bismuth tin sulfide Bi2SnS4 (Pnma, #62) | r2SCAN shifted to the HSE06 gap+SOC | refractive index at long wavelengths: 4.02 | electronic permittivity: 16.2 | refractive index at 589 nm: 4.54 | birefringence at long wavelengths: 0.396 | birefringence at 589 nm: 0.491 | onset of direct absorption at 1 per μm: 0.92 eV